{"compound": "La2InGa4Al3", "space_group": "P-4m2", "method": "DFT (r2SCAN)", "bulk elastic modulus [GPa]": 69}
{"compound": "Mn2AlGa", "space_group": "P4/mmm", "method": "DFT-PBEsol", "bulk elastic modulus [GPa]": 149}